When triclinic C$_{14}$H$_{13}$IN$_2$O$_3$ (P$\bar{1}$, No. 2) is calculated with r²SCAN+rVV10 shifted to the HSE06 gap, the theoretical optical absorption onset relative to E$_g$ is 0.02 eV, the direct absorption onset at α = 10 μm⁻¹ is 3.18 eV, the 589 nm absorption coefficient due to k-conserving transitions is 0.00 per μm and the limiting efficiency of a 0.5-micrometre-thick solar cell based on the direct absorption spectrum is 2.8 %. We ran r²SCAN on hexagonal SrAl$_2$O$_4$ (P6$_3$22, No. 182) (remark: doubtful) and found that its directionally averaged hole effective mass (harmonic mean) is 2.088 m_e.